r2SCAN predicts that a Ti2O9P2(101) slab (P-1) (O-terminated, with O, P, 2 O, OP and 2 O beneath, from the bulk band edges) has a surface ionization energy of 10.5 eV.

r2SCAN+rVV10 predicts that a SnZn2GeN4(010) slab (Pmn2_1) has a surface ionization energy of 5.5 eV.

r2SCAN+rVV10 gives the (11-1) surface of Cd2Zn2TeSe3 (C2) (ending in Te over CdZn, from the bulk band edges) a surface ionization energy of 5.8 eV.

r2SCAN predicts that a PbCsAs(010) slab (R3m) (t_film = 19.6 Å) has a surface ionization energy of 2.8 eV.

r2SCAN+rVV10 predicts that a Cu2C3N3H5I2(-111) slab (P-1) (H-terminated, with N beneath, from the bulk band edges) has a surface ionization energy of 5.3 eV.

r2SCAN gives a BeSiP2(110) slab (I-42d) a surface ionization energy of 5.8 eV.

HSE06 gives the (11-1) surface of SrVO3 (P21/m) (ending in O over 2 O, from the bulk band edges) a surface ionization energy of 5.2 eV.

r2SCAN predicts that an AgCs3O(100) slab (Pm-3m) has a surface ionization energy of 1.4 eV.

HISS+SOC gives a RbIF(101) slab (I4/mmm) (t_film = 8.1 Å) a surface ionization energy of 5.1 eV.

r2SCAN gives a BaGe7P12(02-21) slab (R-3) (P-terminated, with P beneath, from the bulk band edges) a surface ionization energy of 5.1 eV.

r2SCAN gives an ordered Ge0.0625Si0.9375(131) slab (P-1) (GeSi15-terminated, with GeSi15 beneath, from the bulk band edges) a surface ionization energy of 5.1 eV.

r2SCAN predicts that the (001) surface of NaY(PO4)F (C2/m) (ending in half a plane of Na2O2 over PO, from the bulk band edges) has a surface ionization energy of 6.9 eV.

r2SCAN predicts that the (101) surface of MgAl2O4 (P21/m) has a surface ionization energy of 5.9 eV.

HSE06 predicts that the (101) surface of La2AgBiS5 (Pnma) (ending in 2 S over S, from the bulk band edges) has a surface ionization energy of 6.2 eV.

r2SCAN gives the (111) surface of Na3In(PO4)2 (C2/m) (ending in half a plane of Na over O, from the bulk band edges) a surface ionization energy of 6.4 eV.

HSE06 predicts that a SnIn2ZnP4(001) slab (I-42m) (terminated by a half layer of ZnSn, with 2 P beneath, from the bulk band edges) has a surface ionization energy of 5.3 eV.

HLE17 gives the (110) surface of fergusonite LaNbO4 (C2/c) (4.9 Å film) a surface ionization energy of 8.5 eV.

r2SCAN gives a Ba3GeO5(112) slab (I4/mcm) (terminated by a half layer of Ba, with O beneath, from the bulk band edges) a surface ionization energy of 2.5 eV.

HSE06 predicts that a GaBa2SbS5(100) slab (Pnma) (S-terminated, with Sb beneath, from the bulk band edges) has a surface ionization energy of 6.5 eV.

r2SCAN predicts that a Mo5Cu4O17(100) slab (P-1) has a surface ionization energy of 5.8 eV.

HSE06 predicts that the (001) surface of Lu2Te3 (Fddd) (6.3 Å film) has a surface ionization energy of 5.3 eV.

r2SCAN+rVV10 predicts that a HgNa2Te(111) slab (Fm-3m) has a surface ionization energy of 4.0 eV.

HSE06 predicts that a Cu2SrGeS4(01-12) slab (P3_221) (S-terminated, with CuS beneath, from the bulk band edges) has a surface ionization energy of 5.8 eV.

r2SCAN gives the (100) surface of TaCu3Po4 (P-43m) a surface ionization energy of 4.2 eV.